| Crystal | Symmetry | Functional | Remark | Total magnetic moment per formula unit [μB] |
|---|---|---|---|---|
| tetragonal CrTiTaO6 | P42nm | r2SCAN meta-GGA | - | 0.00 |
| orthorhombic BaYCuS3 | Cmcm | DFT (PBE) | - | 0.00 |
| trigonal FeNb3Se8 | P-3m1 | r2SCAN+rVV10 | - | 0.00 |
| 1T-NiTe2 | P-3m1 | revPBE+D3 | D3 may have made this false | 0.00 |
| Pb2LuSbO6 | R3 | r2SCAN meta-GGA | - | 0.00 |
| trigonal BaCoSiO6 | P312 | DFT-LDA | not the ground state | 1.91 |
| monoclinic NaCrS2O8 | C2/m | r2SCAN meta-GGA | other calculations of this phase find no net moment | 3.0 |
| RbAgPuTe2S | P21/m | r2SCAN+rVV10 | - | 0.00 |
| Sc3HfOs8 | P3m1 | r2SCAN meta-GGA | - | 0.00 |
| Bi2O2Se | I4/mmm | r2SCAN meta-GGA | - | 0.00 |
| MnV3Sb2(PO4)6 | P1 | r2SCAN+U | - | 10.00 |
| tetragonal Mo5As4 | I4/m | r2SCAN meta-GGA | - | 0.00 |
| ZrNbVN3 | P6322 | DFT (PBEsol) | - | 0.15 |
| CuCd2O3 | Immm | r2SCAN+U | - | 0.00 |
| Hf4TaN4 | I4/m | r2SCAN meta-GGA | - | 0.00 |
| brannerite-type ZnV2O6 | - | r2SCAN+U | - | 0.00 |